First-principles data

CsAuSe (space group Cmcm) by r2SCAN+rVV10 → energy above the ground-state hull 0.0 meV atom⁻¹, atomisation energy per atom 3.29 eV atom⁻¹, D_calc 6.49 g cm⁻³, SOC-corrected formation energy -0.842 eV atom⁻¹
Pr2Te4O11 (space group C2/c) by r2SCAN (remark: 4f levels left out) → energy above the ground-state hull 0.0 meV atom⁻¹, D_calc 6.01 g cm⁻³, SOC-corrected formation energy -1.934 eV atom⁻¹
NiFe2Cl8 (space group C2/m) by r2SCAN+U+rVV10 → energy above the ground-state hull 70 meV atom⁻¹, D_calc 2.77 g cm⁻³
CuPd2F6 (space group C2/c) by r2SCAN+U+rVV10 → energy above the ground-state hull 173 meV atom⁻¹, D_calc 5.40 g cm⁻³
CdZnSeS (space group P3m1) by r2SCAN → energy above the ground-state hull 41 meV atom⁻¹, atomisation energy per atom 2.84 eV atom⁻¹, D_calc 4.99 g cm⁻³
CeOsP2 (space group R-3m) by r2SCAN → energy above the ground-state hull 74 meV atom⁻¹, atomisation energy per atom 5.75 eV atom⁻¹, D_calc 9.29 g cm⁻³, SOC-corrected formation energy -1.032 eV atom⁻¹
Na2Ge3P3 (space group C2/m) by r2SCAN → energy above the ground-state hull 0.0 meV atom⁻¹, atomisation energy per atom 3.32 eV atom⁻¹, D_calc 3.28 g cm⁻³
Na3GdI6 (space group C2) by r2SCAN+rVV10 → energy above the ground-state hull 8 meV atom⁻¹, atomisation energy per atom 3.15 eV atom⁻¹, D_calc 4.35 g cm⁻³, SOC-corrected formation energy -1.497 eV atom⁻¹